Computed values

[r²SCAN+U] chromium zirconium oxide CrZr2O6 in P-1: net moment = 2.00 μB/formula unit
[LDA+SOC] γ′-Ni3Al in Pm-3m: net moment per formula unit = 0.48 μB
[r²SCAN+U] barium calcium chromium oxide Ba2CaCrO6 in Fm-3m: total magnetic moment per formula unit = 0.00 μB
[r²SCAN+U+rVV10] cobalt vanadium oxide CoVO4 in I41md: total magnetic moment per formula unit = 0.00 μB
[GGA-PBE] HgSe in Pnma: net moment per formula unit = 0.00 μB
[r²SCAN] Ba2NbO3N in Cmcm: total moment μ_tot = 0.00 μB per formula unit
[r²SCAN+D4] mercury tungsten oxide Hg2WO4 in C2/c: magnetic moment = 0.00 μB/formula unit
[r²SCAN] silver copper zinc oxide AgCu4ZnO8 in C2/m: net magnetic moment = 0.00 μB per formula unit
[r²SCAN] lithium vanadium oxide LiVO3 in R3c: magnetic moment per formula unit = 0.00 μB
[r²SCAN] Lu3O4 in C2/m: magnetic moment = 0.00 μB/formula unit
[r²SCAN+U+rVV10] CdCl2-type NiI2: net moment = 0.00 μB/formula unit
[r²SCAN] calcium hafnium oxide CaHfO in P3m1 (remark: the magnetic order is undecided): total magnetic moment = 0.00 μB/formula unit
[r²SCAN] Y2MnO2Se2 in Cmc21: magnetic moment per formula unit = 0.00 μB
[r²SCAN] ScPtSi in P-62m: total magnetic moment per formula unit = 0.00 μ_B
[r²SCAN] scandium oxide Sc6O5 in C2/m: magnetic moment = 0.00 μB/formula unit
[DFT-LDA] barium cobalt molybdenum oxide Ba2CoMoO6 in Fm-3m (remark: other calculations of this phase find no net moment): total spin moment = 2.99 μB/formula unit
[optB86b-vdW] Zn2ScAlS5 in R3m: total spin moment per formula unit = 0.00 μB
[GGA-PBE] Ba2MgAl4Si in Pmmn: total spin moment = 0.00 μB per formula unit
[r²SCAN] Eu3(PO4)2 in R-3m: magnetic moment per formula unit = 21.00 μB
[r²SCAN+U+rVV10] mercury manganese tin chloride HgMn2SnCl8 in P2/m: magnetic moment = 0.00 μB per formula unit
[r²SCAN+rVV10] lead mercury fluoride PbHgF6 in R-3: magnetic moment = 0.00 μB/formula unit
[optB86b-vdW] intermetallic FeIr7 in Fm-3m (remark: not the ground state): net magnetic moment = 3.27 μB per formula unit
[r²SCAN] ε-TiO: total magnetic moment per formula unit = 0.00 μ_B
[r²SCANh] SrMg2N2 in P-3m1: total spin moment = 0.00 μB/formula unit
[r²SCAN] intermetallic FeNi3Pt4 in I4/mmm: total magnetic moment per formula unit = 7.8 μ_B
[r²SCAN] intermetallic FePtPdCu in F-43m (remark: another spin order may be lower): total magnetic moment per formula unit = 3.91 μ_B
[HSE] intermetallic Ni7Pt2 in P-62m (remark: doubtful: the cell isn't fully relaxed; another spin order may be lower): net moment per formula unit = 7.11 μB
[r²SCAN+rVV10] LiIn2AlSb2Te2 in P-4m2: magnetic moment = 0.00 μB/formula unit
[r²SCAN+rVV10] CsCl-type CsBr in Pm-3m: total magnetic moment = 0.00 μB/formula unit
[r²SCAN+rVV10] La2O2(CO3) in Ama2: total magnetic moment per formula unit = 0.00 μB
[GGA-PBEsol] Fe4CoPtNi4 in Pm (remark: another spin order may be lower): total spin moment = 15.31 μB/formula unit
[r²SCAN] lithium cobalt chromium oxide LiCoCrO4 in P41: net magnetic moment = 2.00 μB/formula unit